{"compound": "Sc4Co3Al16", "space_group": "P4/mmm, no. 123", "method": "DFT-r2SCAN", "total magnetic moment per formula unit [μB]": 0.00}
{"compound": "Heusler Ni2MnSn", "method": "RPBE", "net moment per formula unit [μB]": 4.09}
{"compound": "Sr2MnCoO6", "space_group": "P4/mmm, no. 123", "method": "PBE+U", "remark": "other calculations of this phase find no net moment", "total spin moment per formula unit [μB]": 5.76}
{"compound": "La2CoN3", "space_group": "Immm", "method": "DFT-HSE06", "net moment [μB per formula unit]": 2.00}
{"compound": "Ba4Y2Cu6NiO15", "space_group": "Amm2, no. 38", "method": "DFT-r2SCAN", "magnetic moment per formula unit [μB]": 0.00}
{"compound": "RbYHf2O6", "space_group": "C2/m, no. 12", "method": "r2SCAN0", "net moment per formula unit [μB]": 0.00}
{"compound": "Lu4HfTi3O14", "space_group": "Cm, no. 8", "method": "r2SCAN+U", "magnetic moment [μB/formula unit]": 0.00}
{"compound": "Np4Zr5C5N4", "space_group": "I4/mmm", "method": "DFT-r2SCAN", "net magnetic moment [μB per formula unit]": 0.00}
{"compound": "AgNiF3", "space_group": "Pnma, no. 62", "method": "r2SCAN+U", "net magnetic moment [μB/formula unit]": 0.00}
{"compound": "GdTa3O9", "space_group": "P21/m, no. 11", "method": "PBE+U", "remark": "other calculations of this phase find no net moment", "total spin moment [μB/formula unit]": 6.99}
{"compound": "TlInCl2", "space_group": "Fm-3m, no. 225", "method": "r2SCAN+rVV10", "total magnetic moment per formula unit [μB]": 0.00}
{"compound": "ThPdSn", "space_group": "Pnma, no. 62", "method": "DFT-r2SCAN", "remark": "the magnetic order is undecided", "total spin moment per formula unit [μB]": 0.2}
{"compound": "ScPdAs", "space_group": "Pnma, no. 62", "method": "DFT-r2SCAN", "total spin moment [μB/formula unit]": 0.00}
{"compound": "MnSiO3 clinopyroxene", "method": "r2SCAN+U", "total magnetic moment [μB per formula unit]": 0.00}
{"compound": "Re3Ni7", "space_group": "C2/m, no. 12", "method": "revTPSS", "magnetic moment per formula unit [μB]": 0.00}
{"compound": "NdPt2Si2", "space_group": "I4/mmm, no. 139", "method": "mBEEF", "remark": "another spin order may be lower", "net moment per formula unit [μB]": 3.52}